Calculated properties

crystal, space group, case, experimental value, theory, remark, result
VO, Pmmn, at 600 K, -, r2SCAN+U, -, lattice contribution to the thermal conductivity parallel to a 31 W/mK; κph ∥ b 25 W/mK; lattice thermal conductivity along the c axis 23 W/mK
trigonal Al3Cl12Dy, "P3112, #151", "vacant Cl site (Va_Cl), crystallographic site 6c, frac. coords. [0.01, 0.18, 0.51]", -, r2SCAN+rVV10 with HSE06 band edges, -, "ZPL energy for hole capture by the 0 charge state 3.60 eV; Franck–Condon relaxation energy on hole trapping by the 0 charge state 1.73 eV; emission peak energy for radiative hole capture in charge state 0 1.87 eV; PL FWHM (300 K, hole capture, initial charge 0) 0.74 eV"
Ni3P (110)/hexagonal BN (0001) interface, -, -, -, r2SCAN+rVV10 with HSE06 band edges, this method failed a lab check: a barrier's change between two metals on one substrate, ΦBn 2.98 eV; ΦBp 2.53 eV
hexagonal gadolinium scandium oxide, "P63/mmc, #194", -, -, mTASK, doubtful, hole effective mass (harmonic mean over directions) 1.536 m_0
trigonal AsCaMg2Sb, "P3m1, #156", -, -, r2SCAN+rVV10 shifted to the HSE06 gap, -, "computed E_onset − Eg 0.40 eV; photon energy hν at the 10 per micron onset of direct absorption 2.71 eV; absorption coefficient at 589 nm from direct transitions 1.3 per μm; ideal solar cell efficiency η (thickness L = 0.5 μm, direct absorption) 18.3 %"
Al5As3Se3, Pmm2, -, -, "PBEsol, with HSE06's band energies", -, "acoustic-phonon resistivity share ρac/ρ for electrons (nearest 5%) 10 %; τm (electrons) 41 fs; electron mobility μe along the most favorable axis, from full electron–phonon matrix elements 190 cm²/Vs; magnitude of the thermoelectric power α for electron doping of 10¹⁸ cm⁻³ within that model 400 μV/K; HSE06 electron DOS effective mass 0.59 m_0; relative contribution of acoustic modes to the resistivity of holes, to the nearest 5% 5 %"
cubic magnesium hexafluorostannate, "Fm-3m, #225", under 16 GPa pressure, -, HSE06+BSE, -, binding energy E_bind of the lowest momentum-direct exciton 2.484 eV; energy of the first bright exciton 6.837 eV; real part of the complex refractive index at 589 nm with excitonic effects 1.426
trigonal Se2Sr3Te, "P-3m1, #164", conduction-band electrons, -, r2SCAN with spin–orbit coupling, -, thermoelectric power (TEP) at 300 K with doping of 1e+18 per cubic centimetre -488 μV/K; thermoelectric power (TEP) at 300 K with doping of 1e+19 per cubic centimetre -293 μV/K; thermoelectric power (TEP) at 300 K with doping of 1e+20 per cubic centimetre -119 μV/K; thermoelectric power (TEP) at 300 K with doping of 1e+21 per cubic centimetre -30 μV/K
orthorhombic CeH8Pu2, "Immm, #71", -, -, DFT-r2SCAN, -, average Ce Bader charge 1.75 e; average Pu Bader charge 1.61 e; average H Bader charge -0.62 e
tetragonal F4Tl2Zn, "I4/mmm, #139", (001) in-plane biaxial strain of -2%, "unstrained F4Tl2Zn (K2NiF4 type, I4/mmm): a = 4.105, c = 14.1 Å", DFT-HSE06, -, unit-cell parameter a 4.067 Å; unit-cell parameter c 14.60 Å; density 7.570 g/cm3; average nearest-neighbor distance ⟨dNN⟩ 2.276 Å; shortest Tl–neighbor distance in the first coordination shell 2.878 Å; largest Tl–ligand distance in the first coordination shell 3.101 Å
ScVO2Br2, Pmm2, -, -, r2SCAN+U+rVV10, -, density of states effective mass of holes 4.0 m_0; effective density of states for holes at T = 300 K 2e+20 cm⁻³; separation of the two highest valence bands in the VBM spin channel 0.45 eV
monoclinic CuK2P3S9, "P21/c, #14", -, -, r2SCAN+rVV10, -, cell volume per atom 24.7 A^3/atom
monoclinic trilithium tantalate, "P2/c, #13", -, -, r2SCANh, -, total magnetic moment per atom 0.00 Bohr magnetons per atom
monoclinic GeIr2Y2, "C2/c, #15", -, -, DFT-r2SCAN, -, cell volume per atom 20.1 A^3/atom
monoclinic Ga2Sb4Sr3, "C2/c, #15", 300 K, -, r2SCAN+rVV10, -, median heat-carrier MFP 23 nm; median group velocity of heat-carrying phonons 1.8 km s⁻¹; median lifetime of heat-carrying phonons 12 ps
orthorhombic As2Ga3InSb2, "Cmm2, #35", "neutral As-on-Sb antisite (As_Sb), 32-atom host supercell, chemical potentials taken from the elemental phases", -, MACE-MPA-0 (machine-learned potential), -, formation enthalpy -0.29 eV
rhombohedral In3S8TiY3, "R-3m, #166", p-type carriers, -, HSE06 with spin–orbit coupling, -, (S²σ/τ)_max at T = 300 K 2.7 ×10¹⁰ W/(m K² s); (S²σ/τ)_max at T = 600 K 7.5 ×10¹⁰ W/(m K² s); (S²σ/τ)_max at T = 900 K 14 ×10¹⁰ W/(m K² s)
AgAl2Te3Br, Cm, -, -, r2SCAN+rVV10 shifted to the HSE06 gap, -, refractive index for 589 nm light polarised at an angle of 10° to the a-axis 2.60; refractive index at 20° from [001] at a wavelength of 589 nm 2.65; b-axis refractive index at 589 nm 2.71
tetragonal SiSnTi2, "I-4m2, #119", -, -, DFT-r2SCAN, -, room-temperature resistivity 43.2 μΩ·cm
cubic Cl6CuK2Yb, "Fm-3m, #225", -, -, r2SCAN+rVV10, -, computed band gap with SOC 0.00 eV
rhombohedral Co4Ga3Mn, "R-3m, #166", (0001) in-plane biaxial strain of -1.2%, -, SevenNet-0 (machine-learned potential), -, strain energy 4.077 meV/atom; mean biaxial stress (tension positive) -4.604 GPa
hexagonal AsCuLa, "P63/mmc, #194", -, -, DFT-PBEsol, -, minimum optical phonon frequency ω_min at the Γ point (imaginary modes negative) 90.59 cm-1
TiCoSb (100)/Si (100) stack, -, -, -, r2SCAN+rVV10, -, separation work 2.42 J/m²; minimum interfacial distance 2.22 Å; interface dipole barrier -0.90 eV
tetragonal AgIn3P2Te2, "P-4m2, #115", -, -, r2SCAN+rVV10, -, hole effective mass in the ab plane 0.41 m_0; hole mass parallel to the c-axis 1.8 m_0